Simulation summary

Ti2NbSi in P4/mmm was studied in r²SCAN, where its hyperbolic bandwidth equals 0.00 eV and its mean interband ε″ (800–2500 nm) equals 39.
GaNi2As in P2_1/c, No. 14 was studied in r²SCAN, where its hyperbolic bandwidth equals 0.00 eV and its mean interband ε″ (800–2500 nm) equals 34.
Zn2PtMgBa in Imm2, No. 44 was studied in r²SCAN, where its hyperbolic bandwidth equals 0.00 eV and its mean interband ε″ (800–2500 nm) equals 48.
Ni3Zr2Si in R-3m, No. 166 was studied in r²SCAN, where its hyperbolic bandwidth equals 0.00 eV and its mean interband ε″ (800–2500 nm) equals 45.
Within r²SCAN, Sc6Ge2SbSe3 in C2/m, No. 12 is found to have a hyperbolic bandwidth of 0.00 eV and a mean interband ε″ (800–2500 nm) of 8.5.
Within r²SCAN, Nb7Zr in R-3m, No. 166 is found to have a hyperbolic bandwidth of 0.00 eV and a mean interband ε″ (800–2500 nm) of 22.
Within r²SCAN, Cu3Zr2Sc3 in Immm, No. 71 is found to have a hyperbolic bandwidth of 0.00 eV and a mean interband ε″ (800–2500 nm) of 38.
Ga7Pd4Ca3 in C2/m, No. 12 was studied in r²SCAN, where its hyperbolic bandwidth equals 0.00 eV and its mean interband ε″ (800–2500 nm) equals 51.
ordered AgGa0.5Al0.5 in R3m, No. 160 was studied in r²SCAN, where its hyperbolic bandwidth equals 0.00 eV and its mean interband ε″ (800–2500 nm) equals 47.
InIr2La2 in P4/mbm, No. 127 was studied in r²SCAN, where its hyperbolic bandwidth equals 0.00 eV and its mean interband ε″ (800–2500 nm) equals 46.
Within r²SCAN, Cd2Lu in P6/mmm, No. 191 is found to have a hyperbolic bandwidth of 0.00 eV and a mean interband ε″ (800–2500 nm) of 17.
Within r²SCAN, In5Al in Cm is found to have a hyperbolic bandwidth of 0.00 eV and a mean interband ε″ (800–2500 nm) of 79.
Within r²SCAN, Zn7AuLa2 in P-4m2, No. 115 is found to have a hyperbolic bandwidth of 0.00 eV and a mean interband ε″ (800–2500 nm) of 39.
Within r²SCAN, Ga3Au5Ca2 in P-4m2, No. 115 is found to have a hyperbolic bandwidth of 0.00 eV and a mean interband ε″ (800–2500 nm) of 37.
Within r²SCAN, Au2PdSr5 in I4/mcm, No. 140 is found to have a hyperbolic bandwidth of 0.00 eV and a mean interband ε″ (800–2500 nm) of 35.
In8As in I4/mmm was studied in r²SCAN, where its hyperbolic bandwidth equals 0.00 eV and its mean interband ε″ (800–2500 nm) equals 93.
AgZr5 in P4/mmm, No. 123 was studied in r²SCAN, where its hyperbolic bandwidth equals 0.00 eV and its mean interband ε″ (800–2500 nm) equals 48.
Within r²SCAN, Al2Zn5 in P4/mbm, No. 127 is found to have a hyperbolic bandwidth of 0.00 eV and a mean interband ε″ (800–2500 nm) of 75.
Within r²SCAN, Mg2Ag6Zn in P42/mnm is found to have a hyperbolic bandwidth of 0.00 eV and a mean interband ε″ (800–2500 nm) of 58.
Within r²SCAN, InLa in P4/mmm, No. 123 is found to have a hyperbolic bandwidth of 0.00 eV and a mean interband ε″ (800–2500 nm) of 32.
Within r²SCAN+rVV10, La6ZnSe5 in C2/m is found to have a hyperbolic bandwidth of 0.00 eV and a mean interband ε″ (800–2500 nm) of 26.
Within r²SCAN+rVV10, Bi2PtRhBa in P2_1/m, No. 11 is found to have a hyperbolic bandwidth of 0.01 eV and a mean interband ε″ (800–2500 nm) of 33.
Within r²SCAN, InPt15Mg4 in P4/mmm, No. 123 is found to have a hyperbolic bandwidth of 0.00 eV and a mean interband ε″ (800–2500 nm) of 35.
Within r²SCAN, RhCa2Ba in Cmcm, No. 63 is found to have a hyperbolic bandwidth of 0.00 eV and a mean interband ε″ (800–2500 nm) of 24.